Simulation summary

MgBeSe2 (space group I-42d) was studied in HSE, where its unit cell volume (Z = 4) equals 338.8 Å³ and its volume per atom equals 21.18 Å³. Sn2GeSe4 (space group C2/m) was studied in DFT-LDA, where its volume of the unit cell equals 346.5 Å³ and its number of atoms in the cell equals 14. Within PBE+D3(BJ), indium monotelluride (InTe) (space group R3m) is found to have a unit cell volume (hexagonal axes) of 422.1 Å³, a number of formula units Z of 6 and a volume per atom of 35.18 Å³. Within r²SCAN, PrNpO4 (space group R-3m) is found to have a unit cell volume (hexagonal axes, 18 atoms) of 246.2 Å³. KPb2Br5 (space group I4/mcm) was studied in r²SCAN+rVV10, where its cell volume V equals 985.6 Å³, its number of formula units Z equals 4 and its volume per atom equals 30.80 Å³. Within SG4, SnSbAs2 (space group Cm) is found to have a conventional cell volume (8 atoms) of 189.1 Å³. ordered In0.5Ga0.5Bi (space group P3m1) was studied in SevenNet-l3i5 (machine-learned potential), where its volume of the unit cell equals 146.4 Å³ and its number of atoms in the cell equals 4. CsCl-type ruthenium aluminide was studied in optB88-vdW, where its cell volume V (Z = 1) equals 27.29 Å³.